Simulation summary

At the r2SCAN meta-GGA level, Y3CoRh (P2_1/m, no. 11) shows an EFG tensor eigenvalue Vzz for Co of -3.35 ×10²¹ V/m², an asymmetry parameter of the electric field gradient at Co of 0.22, a Co NQCC (absolute value) of 34.0 MHz, a highest-frequency Co NQR line of 7.25 MHz, an EFG tensor eigenvalue Vzz for Rh of -7.93 ×10²¹ V/m² and an asymmetry parameter of the electric field gradient at Rh of 0.78.
At the r2SCAN meta-GGA level, YHfIr (Pnma, no. 62) shows an EFG tensor eigenvalue Vzz for Y of -2.38 ×10²¹ V/m², an asymmetry parameter of the electric field gradient at Y of 0.26, an EFG tensor eigenvalue Vzz for Hf of 8.47 ×10²¹ V/m², a Hf NQCC (absolute value) of 690 MHz and a highest-frequency Hf NQR line of 148 MHz.
At the r2SCAN+rVV10 level, V2Te3Se (C2/m, no. 12) shows an EFG tensor eigenvalue Vzz for Se of -3.99 ×10²¹ V/m² and an asymmetry parameter of the electric field gradient at Se of 0.29.
According to r2SCAN meta-GGA, Y5Ru4Zn (P4/mmm, no. 123) has an EFG tensor eigenvalue Vzz for Zn of -0.70 ×10²¹ V/m², an asymmetry parameter of the electric field gradient at Zn of 0.00, a Zn NQCC (absolute value) of 2.07 MHz and a highest-frequency Zn NQR line of 0.621 MHz.
At the r2SCAN meta-GGA level, Sc2FeRuRh4B2 (P4/mbm, no. 127) shows an EFG tensor eigenvalue Vzz for Ru of -5.80 ×10²¹ V/m², an asymmetry parameter of the electric field gradient at Ru of 0.69, a Ru NQCC (absolute value) of 64.5 MHz, a highest-frequency Ru NQR line of 18.0 MHz, an EFG tensor eigenvalue Vzz for Rh of -3.59 ×10²¹ V/m² and an asymmetry parameter of the electric field gradient at Rh of 0.13.
According to r2SCAN meta-GGA, Y3MgNi2 (P4/mmm, no. 123) has an EFG tensor eigenvalue Vzz for Mg of -0.62 ×10²¹ V/m², an asymmetry parameter of the electric field gradient at Mg of 0.00, a Mg NQCC (absolute value) of 3.00 MHz, a highest-frequency Mg NQR line of 0.901 MHz, an EFG tensor eigenvalue Vzz for Ni of 0.48 ×10²¹ V/m² and an asymmetry parameter of the electric field gradient at Ni of 0.00.
At the r2SCAN meta-GGA level, Ba2AlSi (P2_1/m, no. 11) shows an EFG tensor eigenvalue Vzz for Al of 1.64 ×10²¹ V/m², an asymmetry parameter of the electric field gradient at Al of 0.57, an Al NQCC (absolute value) of 5.83 MHz, a highest-frequency Al NQR line of 1.66 MHz, an EFG tensor eigenvalue Vzz for Si of -0.66 ×10²¹ V/m² and an asymmetry parameter of the electric field gradient at Si of 0.67.
According to r2SCAN meta-GGA, vanadium antimonate (VSbO4) (Pnna, no. 52) has an EFG tensor eigenvalue Vzz for V of -3.75 ×10²¹ V/m², an asymmetry parameter of the electric field gradient at V of 0.06, a V NQCC (absolute value) of 4.72 MHz, a highest-frequency V NQR line of 1.01 MHz, an EFG tensor eigenvalue Vzz for Sb of -32.3 ×10²¹ V/m² and an asymmetry parameter of the electric field gradient at Sb of 0.30.
According to r2SCAN+rVV10, BaInSb (Pnma, no. 62) has an EFG tensor eigenvalue Vzz for Ba of 6.96 ×10²¹ V/m², an asymmetry parameter of the electric field gradient at Ba of 0.09, a Ba NQCC (absolute value) of 39.7 MHz, a highest-frequency Ba NQR line of 19.9 MHz, an EFG tensor eigenvalue Vzz for In of 9.90 ×10²¹ V/m² and an asymmetry parameter of the electric field gradient at In of 0.36.
At the r2SCAN meta-GGA level, Hf2N (R-3m) shows an EFG tensor eigenvalue Vzz for Hf of -3.00 ×10²¹ V/m², an asymmetry parameter of the electric field gradient at Hf of 0.00, a Hf NQCC (absolute value) of 244 MHz, a highest-frequency Hf NQR line of 52.3 MHz, an EFG tensor eigenvalue Vzz for N of 0.17 ×10²¹ V/m² and an asymmetry parameter of the electric field gradient at N of 0.00.
According to r2SCAN meta-GGA, Gd2YNi3Al3 (Amm2) has an EFG tensor eigenvalue Vzz for Gd of 10.0 ×10²¹ V/m², an asymmetry parameter of the electric field gradient at Gd of 0.62, a Gd NQCC (absolute value) of 307 MHz, a highest-frequency Gd NQR line of 163 MHz, an EFG tensor eigenvalue Vzz for Y of 2.88 ×10²¹ V/m² and an asymmetry parameter of the electric field gradient at Y of 0.93.
At the r2SCAN meta-GGA level, HfTiPt2 (Amm2, no. 38) shows an EFG tensor eigenvalue Vzz for Ti of -0.97 ×10²¹ V/m² and an asymmetry parameter of the electric field gradient at Ti of 0.95.
At the r2SCAN+U level, SrZnCoF6 (P-31c) shows an EFG tensor eigenvalue Vzz for F of -5.41 ×10²¹ V/m² and an asymmetry parameter of the electric field gradient at F of 0.37.
According to r2SCAN+rVV10, Ca2SnS (R-3m, no. 166) has an EFG tensor eigenvalue Vzz for Ca of -0.92 ×10²¹ V/m², an asymmetry parameter of the electric field gradient at Ca of 0.00, a Ca NQCC (absolute value) of 0.903 MHz, a highest-frequency Ca NQR line of 0.193 MHz, an EFG tensor eigenvalue Vzz for Sn of -41.9 ×10²¹ V/m² and an asymmetry parameter of the electric field gradient at Sn of 0.00.
According to r2SCAN meta-GGA, W8Mo2Fe (C2/m, no. 12) has an EFG tensor eigenvalue Vzz for Mo of -1.15 ×10²¹ V/m², an asymmetry parameter of the electric field gradient at Mo of 0.96, a Mo NQCC (absolute value) of 0.610 MHz, a highest-frequency Mo NQR line of 0.162 MHz, an EFG tensor eigenvalue Vzz for Fe of 0.34 ×10²¹ V/m² and an asymmetry parameter of the electric field gradient at Fe of 0.26.
According to r2SCAN meta-GGA, Sc4Hf2Al3N3 (C2/c, no. 15) has an EFG tensor eigenvalue Vzz for Hf of 5.31 ×10²¹ V/m², an asymmetry parameter of the electric field gradient at Hf of 0.38, a Hf NQCC (absolute value) of 432 MHz and a highest-frequency Hf NQR line of 91.3 MHz.
At the r2SCAN meta-GGA level, C15 LaMg2 shows an EFG tensor eigenvalue Vzz for La of 0.00 ×10²¹ V/m², an EFG tensor eigenvalue Vzz for Mg of 0.73 ×10²¹ V/m², an asymmetry parameter of the electric field gradient at Mg of 0.00, a Mg NQCC (absolute value) of 3.53 MHz and a highest-frequency Mg NQR line of 1.06 MHz.
According to r2SCAN meta-GGA, Y2FeIr4B4 (Fmmm) has an EFG tensor eigenvalue Vzz for Y of -8.40 ×10²¹ V/m², an asymmetry parameter of the electric field gradient at Y of 0.81, an EFG tensor eigenvalue Vzz for Fe of -3.83 ×10²¹ V/m², an EFG tensor eigenvalue Vzz for B of 0.91 ×10²¹ V/m² and an asymmetry parameter of the electric field gradient at B of 0.84.